First-principles data

compound	space group	method	result	experiment
Rb3BiNp2Se6	C2/m	r2SCAN+rVV10	magnetic moment on the neptunium atom 3.76 μ_B	-
Ti2MnNiIr2Ga2	P-4m2	DFT-r2SCAN	magnetic moment on the titanium atom -0.18 μ_B; magnetic moment on the manganese atom 3.44 μ_B; magnetic moment on the nickel atom -0.56 μ_B; magnetic moment on the gallium atom -0.03 μ_B	-
orthorhombic GdVO3 (gadolinium vanadium oxide)	Pnma	r2SCAN+U	magnetic moment on the gadolinium atom 6.84 μ_B; magnetic moment on the vanadium atom -1.52 μ_B	-
Ca2CrZrO6	P21/c	r2SCAN+U	magnetic moment on the chromium atom 1.70 μ_B	-
trigonal RbNaHgF6 (rubidium sodium mercury fluoride)	P312	DFT-r2SCAN	magnetic moment on the mercury atom 0.58 μ_B; magnetic moment on the fluorine atom 0.23 μ_B	-
FeNi3	R-3m	DFT-r2SCAN	magnetic moment on the iron atom 2.88 μ_B	FeNi3 (Cu3Au type, Pm-3m): ordered moment = 2.99 μB (for Fe, ordered state)
EuFeP2O7	P-1	r2SCAN+U	magnetic moment on the europium atom 6.72 μ_B; magnetic moment on the iron atom -3.41 μ_B	-
monoclinic Fe-Pd-Pt compound Fe2PdPt6	C2/m	DFT-r2SCAN	magnetic moment on the iron atom 3.50 μ_B; magnetic moment on the palladium atom 0.27 μ_B	-
orthorhombic Mn-Co compound MnCo	Imma	DFT-r2SCAN	magnetic moment on the manganese atom 3.51 μ_B; magnetic moment on the cobalt atom 1.85 μ_B	-
monoclinic CuHgGeF6	C2	DFT-r2SCAN	magnetic moment on the copper atom 0.53 μ_B	-
hexagonal Pu3Cl3F5	P-62m	DFT-r2SCAN	magnetic moment on the plutonium atom 4.70 μ_B	-
EuCuO2	R-3m	r2SCAN+U	magnetic moment on the europium atom 6.02 μ_B; magnetic moment on the copper atom -0.05 μ_B; magnetic moment on the oxygen atom -0.08 μ_B	-